Within r2SCAN, Nb₄ScC₄ [No. 87] is found to have a colour CIELAB (L*) of 78, a colour CIELAB (a*) of -3, a colour CIELAB (b*) of 5 and a colour CIELAB (C*) of 5.
Mo₃TaB₂C₂ [No. 38] was studied in r2SCAN, where its colour CIELAB (L*) equals 80, its colour CIELAB (a*) equals -1, its colour CIELAB (b*) equals 0.00 and its colour CIELAB (C*) equals 1.